Calculated properties

| Compound | Space group | Theory | Remark | Result |
|---|---|---|---|---|
| Zr₂Co₃NiSi₄ | P4̄m2, no. 115 | DFT (r2SCAN) | another spin order may be lower | magnetic moment 1.40 μB/formula unit |
| FeGaF₆ | Imma, no. 74 | PBE+U | - | total spin moment per formula unit 0.00 μB |
| VPtSe₄ | C2/m, no. 12 | hybrid DFT (HSE06) | another spin order may be lower | total spin moment per formula unit 1.34 μB |
| V6MoGe6 | P6/mmm | DFT (r2SCAN) | - | total spin moment 0.00 μB/formula unit |
| Mn3Pt | R-3m | DFT (r2SCAN) | another spin order may be lower | total spin moment per formula unit 10.80 μB |
| EuCd₂As₂ | P3̄m1, no. 164 | DFT (PBE) | - | magnetic moment per formula unit 6.97 μB |
| GaAl₃(AsO₄)₄ | I4̄, no. 82 | DFT (r2SCAN) | - | net moment 0.00 μB/formula unit |
| C₂H₈Cl₂MnN₄O₂ | Iba2, no. 45 | r2SCAN+rVV10 | - | net magnetic moment 0.00 μB per formula unit |
| Y2ZnGa3 | P3m1 | DFT (r2SCAN) | - | total magnetic moment 0.00 μB/formula unit |
| KKrTeF₇ | Cmcm, no. 63 | DFT (r2SCAN) | - | magnetic moment 0.00 μB per formula unit |
| Ti₂ZnC | R3̄m, no. 166 | DFT (PBEsol) | - | total spin moment per formula unit 0.00 μB |
| Ca₅Te₄S | R3̄m, no. 166 | r2SCAN+rVV10 | - | magnetic moment 0.00 μB per formula unit |
| Mn₂FeCo₅ | I4/mmm, no. 139 | DFT (PBE) | another spin order may be lower | total magnetic moment 17.17 μB per formula unit |
| SrLa₂C₆ | Fmmm, no. 69 | r2SCAN+rVV10 | - | magnetic moment per formula unit 0.00 μB |
| MgBe2O3 | Cmc21 | DFT (r2SCAN) | - | total magnetic moment 0.00 μB per formula unit |
| Ta₁₃Sn₃ | Amm2, no. 38 | DFT (r2SCAN) | - | total spin moment 0.00 μB/formula unit |
| Ag₈CdZn₁₅B₈O₃₂ | I4̄, no. 82 | r2SCANh | - | total magnetic moment 0.00 μB per formula unit |
| Mn₂GeSn | P4/mmm, no. 123 | PBEsol+SOC | not the ground state | net magnetic moment 3.34 μB/formula unit |
| CuBr₂·4H₂O | P2₁/c, no. 14 | r2SCAN+U+rVV10 | - | magnetic moment 0.00 μB per formula unit |
| CrP2O6 | I4/mmm | r2SCAN+U+rVV10 | - | magnetic moment 0.00 μB/formula unit |
| ScFe4Be8 | I4/mmm | DFT (PBE) | - | magnetic moment per formula unit 3.02 μB |
| InAlAs₂ | Pna2₁, no. 33 | r2SCAN+rVV10 | - | magnetic moment 0.00 μB/formula unit |
| Ni₂O₃ | Ia3̄, no. 206 | HISS | - | net magnetic moment 2.0 μB per formula unit |
| KCrCl₃ | Pnma, no. 62 | r2SCAN+rVV10 | - | magnetic moment 4.0 μB/formula unit |